Formula, Symmetry, Functional, Result
C7H7Cl2N, P2_1/c, r2SCAN+rVV10, per-atom electron population of the occupied C(2p) states 2.8; normalized first moment of the occupied C 2p projected density of states about the VBM -4.58 eV; per-atom electron population of the occupied H(1s) states 0.7; normalized first moment of the occupied H 1s projected density of states about the VBM -5.44 eV; per-atom electron population of the occupied N(2p) states 3.6; normalized first moment of the occupied N 2p projected density of states about the VBM -2.90 eV
TlHgPuBr6, P-31c, r2SCAN+U, per-atom electron population of the occupied Tl(6s) states 2.0; normalized first moment of the occupied Tl 6s projected density of states about the VBM -3.65 eV; per-atom electron population of the occupied Tl(6p) states 0.7; per-atom electron population of the occupied Hg(5d) states 10; normalized first moment of the occupied Hg 5d projected density of states about the VBM -5.96 eV; per-atom electron population of the occupied Pu(6d) states 1.8
V3Mo3Ge2, R32, r2SCAN, per-atom electron population of the occupied Ge(4p) states 3.0; barycentre of the filled part of the Ge 4p band referenced to the Fermi energy -4.04 eV
Ca4Mg2Zn3, C2/m, r2SCAN, per-atom electron population of the occupied Zn(3d) states 10; barycentre of the filled part of the Zn 3d band referenced to the Fermi energy -7.29 eV
β-Hg(IO3)2, -, r2SCAN+rVV10, per-atom electron population of the occupied Hg(5d) states 9.9; normalized first moment of the occupied Hg 5d projected density of states about the VBM -4.53 eV; per-atom electron population of the occupied I(5p) states 2.2; normalized first moment of the occupied I 5p projected density of states about the VBM -5.14 eV; per-atom electron population of the occupied O(2p) states 5.0; normalized first moment of the occupied O 2p projected density of states about the VBM -2.52 eV
Ti4O3N, Pm-3m, r2SCAN, per-atom electron population of the occupied Ti(3d) states 2.6; barycentre of the filled part of the Ti 3d band referenced to the Fermi energy -3.30 eV; per-atom electron population of the occupied O(2p) states 5.0; barycentre of the filled part of the O 2p band referenced to the Fermi energy -7.85 eV; per-atom electron population of the occupied N(2p) states 4.3; barycentre of the filled part of the N 2p band referenced to the Fermi energy -5.67 eV
MnHfF6, C2/m, r2SCAN+U+rVV10, per-atom electron population of the occupied Mn(3d) states 5.1; normalized first moment of the occupied Mn 3d projected density of states about the VBM -1.70 eV; per-atom electron population of the occupied Hf(5d) states 1.4; normalized first moment of the occupied Hf 5d projected density of states about the VBM -5.27 eV; per-atom electron population of the occupied F(2p) states 5.6; normalized first moment of the occupied F 2p projected density of states about the VBM -4.24 eV
Ni3Cu, R-3m, r2SCAN, per-atom electron population of the occupied Ni(3d) states 8.9; barycentre of the filled part of the Ni 3d band referenced to the Fermi energy -1.85 eV; per-atom electron population of the occupied Cu(3d) states 9.7; barycentre of the filled part of the Cu 3d band referenced to the Fermi energy -2.97 eV
ScMgZn4, F-43m, r2SCAN, per-atom electron population of the occupied Sc(3d) states 2.3; barycentre of the filled part of the Sc 3d band referenced to the Fermi energy -1.73 eV; per-atom electron population of the occupied Zn(3d) states 10; barycentre of the filled part of the Zn 3d band referenced to the Fermi energy -7.75 eV
Pt5Ga2Al, Pbam, r2SCAN, per-atom electron population of the occupied Al(3p) states 2.2; barycentre of the filled part of the Al 3p band referenced to the Fermi energy -5.08 eV
Ca3In4Ge2, P-62m, r2SCAN, per-atom electron population of the occupied In(5s) states 1.2; barycentre of the filled part of the In 5s band referenced to the Fermi energy -5.88 eV; per-atom electron population of the occupied In(5p) states 2.3; barycentre of the filled part of the In 5p band referenced to the Fermi energy -3.39 eV; per-atom electron population of the occupied Ge(4s) states 1.5; barycentre of the filled part of the Ge 4s band referenced to the Fermi energy -8.52 eV
KLiUSe3, Cmcm, r2SCAN+rVV10, per-atom electron population of the occupied K(3p) states 6.0; barycentre of the filled part of the K 3p band referenced to the Fermi energy -14.27 eV; per-atom electron population of the occupied U(6d) states 2.4; per-atom electron population of the occupied U(5f) states 2.9; barycentre of the filled part of the U 5f band referenced to the Fermi energy -1.05 eV; per-atom electron population of the occupied Se(4p) states 4.7
Cu2In2O5, P2/c, r2SCAN+U, per-atom electron population of the occupied Cu(3d) states 9.2; normalized first moment of the occupied Cu 3d projected density of states about the VBM -3.48 eV; per-atom electron population of the occupied In(5s) states 0.6; normalized first moment of the occupied In 5s projected density of states about the VBM -5.33 eV; per-atom electron population of the occupied In(5p) states 0.7; normalized first moment of the occupied In 5p projected density of states about the VBM -3.82 eV
Fe5Co6Ge, Immm, r2SCAN, per-atom electron population of the occupied Ge(4p) states 3.5; barycentre of the filled part of the Ge 4p band referenced to the Fermi energy -4.87 eV
TaRe3Be8, P3m1, r2SCAN, per-atom electron population of the occupied Ta(5d) states 3.9; barycentre of the filled part of the Ta 5d band referenced to the Fermi energy -3.01 eV; per-atom electron population of the occupied Re(5d) states 5.8; barycentre of the filled part of the Re 5d band referenced to the Fermi energy -3.38 eV
C6H16ClN, P31c, r2SCAN+rVV10, per-atom electron population of the occupied C(2p) states 3.1; normalized first moment of the occupied C 2p projected density of states about the VBM -4.44 eV; per-atom electron population of the occupied H(1s) states 0.7; normalized first moment of the occupied H 1s projected density of states about the VBM -4.82 eV; per-atom electron population of the occupied N(2p) states 3.4; normalized first moment of the occupied N 2p projected density of states about the VBM -6.80 eV
Ba2PtSn, P2_1/m, r2SCAN, per-atom electron population of the occupied Sn(5p) states 3.8; barycentre of the filled part of the Sn 5p band referenced to the Fermi energy -1.91 eV
Na2GeBr4, Pbam, r2SCAN+rVV10, per-atom electron population of the occupied Ge(4s) states 2.0; normalized first moment of the occupied Ge 4s projected density of states about the VBM -6.01 eV; per-atom electron population of the occupied Ge(4p) states 1.6; per-atom electron population of the occupied Br(4p) states 5.5; normalized first moment of the occupied Br 4p projected density of states about the VBM -2.15 eV
RuSb4, C2/c, r2SCAN+rVV10, per-atom electron population of the occupied Ru(4d) states 7.6; barycentre of the filled part of the Ru 4d band referenced to the Fermi energy -2.23 eV; per-atom electron population of the occupied Sb(5s) states 1.7; barycentre of the filled part of the Sb 5s band referenced to the Fermi energy -9.58 eV; per-atom electron population of the occupied Sb(5p) states 3.2; barycentre of the filled part of the Sb 5p band referenced to the Fermi energy -3.32 eV
SrLaAuO3, Cmcm, r2SCAN, per-atom electron population of the occupied O(2p) states 5.0; normalized first moment of the occupied O 2p projected density of states about the VBM -1.85 eV
C12H9BrN2, P-1, r2SCAN+rVV10, per-atom electron population of the occupied C(2p) states 2.7; normalized first moment of the occupied C 2p projected density of states about the VBM -5.10 eV; per-atom electron population of the occupied H(1s) states 0.7; normalized first moment of the occupied H 1s projected density of states about the VBM -5.89 eV; per-atom electron population of the occupied N(2p) states 3.4; normalized first moment of the occupied N 2p projected density of states about the VBM -5.53 eV
TlBaNbSe4, P2_1/m, r2SCAN+rVV10, per-atom electron population of the occupied Se(4p) states 4.6; normalized first moment of the occupied Se 4p projected density of states about the VBM -1.59 eV
Ba2Ir2Al3, C2/m, r2SCAN, per-atom electron population of the occupied Ba(5p) states 5.9; barycentre of the filled part of the Ba 5p band referenced to the Fermi energy -13.83 eV; per-atom electron population of the occupied Ir(5d) states 8.4; barycentre of the filled part of the Ir 5d band referenced to the Fermi energy -2.57 eV; per-atom electron population of the occupied Al(3p) states 2.4; barycentre of the filled part of the Al 3p band referenced to the Fermi energy -3.08 eV
MgPtZn4, F-43m, r2SCAN, per-atom electron population of the occupied Pt(5d) states 9.3; barycentre of the filled part of the Pt 5d band referenced to the Fermi energy -3.41 eV; per-atom electron population of the occupied Zn(3d) states 10; barycentre of the filled part of the Zn 3d band referenced to the Fermi energy -8.06 eV